Calculated properties

Task: estimate the DFT-r2SCAN result for Na$_2$H(OH) (space group R3m, #160).
Answer: volume per atom 14.6 A^3/atom

Task: estimate the r2SCAN+rVV10 result for GaHf$_2$SbTe$_2$ (space group P$\bar{4}$m2, #115).
Answer: decomposition energy (negative if stable) 12 meV/atom and density of states at the Fermi level 0.12 per eV per atom

Q: What does DFT-PBE give for TiCoAg2 (space group P4mm) (remark: doubtful: it includes the strain energy of another functional's geometry)?
A: The E$_{form}$ is -0.01 eV/atom.

Task: estimate the MACE-MPA-0+D3(BJ) (machine-learned potential) result for a sheet of HfSSe (space group P3m1, #156) (1 ML).
Answer: energy of cleavage 0.43 J/m²

Task: estimate the DFT-PBEsol result for a (100) film of TaGa$_3$ (thickness of about 10 Å, with substitution of the outermost Ga by Al).
Answer: ⟨d$_{NN}$⟩ 2.675 Å, thickness excluding van der Waals radii 7.764 Å and distance from a substituent to the closest unsubstituted atom of the slab 2.686 Å

Task: estimate the SevenNet-l3i5 (machine-learned potential) result for Ca$_3$BN$_3$ (space group P4/mmm, #123) ((001)-plane biaxial strain: -1.2%).
Answer: lowest zone-center optical phonon frequency (negative if imaginary) 99.54 cm^-1

Q: What does DFT-r2SCAN give for InAlO$_3$ (space group R3m, #160) ((0001)-plane biaxial strain: +2.4%)?
A: The conduction-band effective mass is 0.28 m_e.

Q: What does rev-vdW-DF2 give for ordered Br$_{0.5}$Cl$_{3.5}$O (space group P1, #1)?
A: The mass density is 2.32 g/cm3.

Q: What does PBE+D3(BJ) give for a sheet of CdCl$_2$ (two monolayers stacked with a 180° twist, chlorine above deeper-lying chlorine)?
A: The interlayer binding energy of the bilayer is 0.182 J/m².

Q: What does Boltzmann equation in PET-OMAD, on a structure that the potential relaxed and DFT didn't give for K3BaP3 (space group Cmcm) (temperature: 300)?
A: The mean LTC at room temperature (phonon Boltzmann equation, machine-learned force field) is 0.65 W/(m·K), the κ$_L$ along the highest-κ$_L$ direction (BTE, MLIP, 300 K) is 0.94 W/(m·K), the κ$_L$ along the lowest-κ direction at room temperature (MLIP, BTE) is 0.44 W/(m·K), the ratio of κ$_L$ along the most conductive direction to that along the least conductive at room temperature (Boltzmann transport, ML interatomic potential) is 2.13, the mean phonon thermal conductivity κ$_{ph}$ at room temperature for isotopically pure material (Boltzmann transport, machine-learned force field) is 0.65 W/(m·K) and the avg. phonon linewidth/frequency (300 K, BTE, ML potential) is 6.6 %.

Task: estimate the DFT-PBEsol result for Pt$_2$Si (space group I4/mmm, #139).
Answer: density of states within about 0.2 eV of the Fermi energy 0.249 states/eV per atom, average electron speed at the Fermi level 10.55 10⁵ m/s, direction-averaged Drude plasma frequency 7.264 eV, Drude plasma frequency for light polarized in the basal plane 6.076 eV, ω$_p$ ∥ c 9.190 eV and direction-averaged ρλ 10.72 10⁻¹⁶ Ω m²

Task: estimate the DFT (LDA) result for GaB$_2$N$_2$P (space group I$\bar{4}$m2, #119).
Answer: conduction-band effective mass 0.40 m_e